{"formula": "Mo₃TiB₄", "sg": "Amm2, orthorhombic", "xc": "r²SCAN", "remark": "metallic, and in good metals electrons carry most of the heat", "Pugh's ductility index (B/G)": 1.44, "speed of longitudinal sound waves [km s⁻¹]": 8.68, "v_t [km s⁻¹]": 5.21, "average sound velocity [km s⁻¹]": 5.76, "Debye temperature [K]": 790, "amorphous limit of the lattice thermal conductivity [W/m-K]": 2.3}
{"formula": "Pt₃VS₃Se₅", "sg": "P3m1, trigonal", "xc": "r²SCAN+D3(BJ)", "magnetic moment [Bohr magnetons per atom]": 0.10}